* ordered SiTe₀.₅Se₁.₅ (space group Cm): r2SCAN+rVV10 elastic constant C46 3.2 GPa